[LDA] cubic ordered Ta0.5Nb0.5 in Pm-3m: volume of the unit cell (2 atoms) = 34.39 Å³
[PBEsol] rhombohedral GaB4N3P2 in R3m: cell volume V (hexagonal axes) = 278.8 Å³, number of atoms in the cell = 30
[r2SCAN] cubic intermetallic VRuIrZn in F-43m: unit-cell volume (16 atoms) = 213.8 Å³
[r2SCAN] hexagonal intermetallic Rh3Al in P63/mmc: unit-cell volume (8 atoms) = 109.4 Å³, volume per atom = 13.67 Å³
[r²SCANh] monoclinic nickel manganese oxide (Ni27MnO28) in C2/m: cell volume = 1016 Å³, number of formula units Z = 2
[PET-OMat-S (machine-learned potential)] tetragonal calcium iron cobalt phosphide (CaFeCoP2) in I-4m2: cell volume V (10 atoms) = 143.9 Å³
[MACE-MPA-0+D3(BJ) (machine-learned potential)] monoclinic magnesium vanadium iodide (MgVI4) in P2/m: cell volume V = 200.2 Å³, number of atoms in the cell = 6
[optB86b-vdW] NaYbP2S6 in P-1: volume of the conventional unit cell (Z = 2) = 434.8 Å³
[PET-MAD (a learned potential that was trained on r²SCAN), at its own relaxed structure and not DFT's] monoclinic sodium aluminum fluoride (Na3AlF6) in P21/c: volume of the unit cell = 230.6 Å³, number of formula units Z = 2
[LDA] tetragonal intermetallic Ta3NbW2 in P4/mmm: unit-cell volume = 99.51 Å³, number of formula units Z = 1
[vdW-DF3-opt2] monoclinic ZnAs2: unit cell volume (Z = 8) = 564.5 Å³, volume per atom = 23.52 Å³
[PBE] NiAs-type CrSe (remark: not the ground state): unit cell volume (Z = 2) = 75.28 Å³, volume per atom = 18.82 Å³
[r²SCAN+rVV10] LuH3 in P63/mmc: volume of the unit cell = 67.92 Å³, number of formula units Z = 2
[PET-OMat-S (machine-learned potential)] monoclinic silver calcium bromide (AgCa2Br5) in C2/c: unit cell volume (32 atoms) = 922.3 Å³, volume per atom = 28.82 Å³
[r²SCAN+rVV10] LuTe5 in P4/nmm: volume of the conventional unit cell = 367.4 Å³, number of formula units Z = 2, volume per atom = 30.62 Å³
[r2SCAN] orthorhombic intermetallic Mn5Rh6Ga in Immm: unit cell volume (24 atoms) = 333.6 Å³
[r2SCAN] orthorhombic intermetallic ZrRh6Ga5 in Cmmm: unit cell volume (Z = 2) = 341.0 Å³
[LDA] rhombohedral calcium strontium bromide (CaSr2Br6) in R-3m: volume of the unit cell (hexagonal axes, Z = 3) = 862.4 Å³
[r²SCAN+rVV10] pyrite-type IrO2: cell volume = 117.1 Å³, number of formula units Z = 4
[r²SCAN+SOC] trigonal zirconium niobium carbide (Zr2Nb4C3) in P-3m1: conventional cell volume = 135.0 Å³, number of formula units Z = 1, volume per atom = 15.00 Å³
[LDA] hcp Al in P63/mmc: unit cell volume (2 atoms) = 31.96 Å³
[r2SCAN] rhombohedral intermetallic Ti2Pt3Zn2 in R-3m: volume of the unit cell (hexagonal axes) = 338.1 Å³, number of formula units Z = 3, volume per atom = 16.10 Å³
[r2SCAN] GeAs4Te7 in P-3m1: unit cell volume = 347.2 Å³, number of atoms in the cell = 12
[r2SCAN] Cu4O in Cmme: unit cell volume (Z = 32) = 1946 Å³
[r²SCAN+rVV10] tetragonal Ga4SnSb2Se in I-42m: unit cell volume (Z = 2) = 439.5 Å³, volume per atom = 27.47 Å³
[r2SCAN] cubic intermetallic HfNi3 in Pm-3m: conventional cell volume (Z = 1) = 50.44 Å³
[GFN1-xTB (tight binding)] monoclinic hafnium zirconium titanium nitride (HfZrTi6N8) in P2/m: unit cell volume = 150.8 Å³, number of formula units Z = 1
[r²SCAN+rVV10] BaHfS3 in Pm-3m: volume of the conventional unit cell (5 atoms) = 123.1 Å³, volume per atom = 24.63 Å³
[r2SCAN] orthorhombic intermetallic SrCu5Al7 in Imm2: unit cell volume = 393.9 Å³, number of formula units Z = 2
[PBEsol] CsSnI2Cl in P4/mmm: unit cell volume (Z = 1) = 210.8 Å³
[GAM] Cr3Si-type V3Ge: volume of the unit cell (Z = 2) = 106.4 Å³, volume per atom = 13.30 Å³
[r2SCAN] monoclinic Hf2TiNi3PdAs4 in Pm: cell volume V = 174.8 Å³, number of formula units Z = 1